HfPtO4 (#109)
functional: r2SCAN+D3(BJ)
volume of the unit cell: 280.6 Å³
number of formula units Z: 4

SrInGa (#187)
functional: r2SCAN meta-GGA
volume of the conventional unit cell: 87.63 Å³
number of formula units Z: 1

Hf2TiNbN4 (Pmn21)
functional: rSCAN
unit cell volume (16 atoms): 172.8 Å³
volume per atom: 10.80 Å³

K3GeClF6 (#127)
functional: r2SCAN meta-GGA
unit-cell volume (Z = 2): 384.3 Å³

Bi3RuMn2O9 (#12)
functional: DFT (PBEsol)
unit cell volume (Z = 2): 359.6 Å³

RbBaBi (#194)
functional: MACE-MPA-0 (machine-learned potential)
cell volume V (6 atoms): 259.9 Å³

Ti2N2O (#139)
functional: DFT-LDA
volume of the unit cell (10 atoms): 136.4 Å³

Ta (Im-3m)
functional: PBE+SOC
unit cell volume: 36.54 Å³
number of atoms in the cell: 2
volume per atom: 18.27 Å³

tungsten sulfoselenide (#174)
functional: r2SCAN+rVV10
volume of the conventional unit cell: 846.7 Å³
number of formula units Z: 14

C-type erbium disilicate
functional: rigid-ion Morse (force field)
unit cell volume: 284.9 Å³
number of formula units Z: 2

Ta2SiGe3 (#156)
functional: optB86b-vdW
volume of the conventional unit cell (6 atoms): 139.0 Å³

HoRh2Si2 (#139)
functional: r2SCAN meta-GGA
conventional cell volume (Z = 2): 160.8 Å³

ZnBi2O6 (Pmn21)
functional: DFT (PBEsol)
volume of the unit cell: 240.3 Å³
number of formula units Z: 2

SrZrP2O8 (#164)
functional: DFT (PBEsol)
unit cell volume: 167.7 Å³
number of formula units Z: 1

HgBiSb (#160)
functional: r2SCAN+rVV10
cell volume V (hexagonal axes): 291.6 Å³
number of atoms in the cell: 9

Cs2LuReH6 (#225)
functional: r2SCAN+rVV10
cell volume V: 566.8 Å³
number of atoms in the cell: 40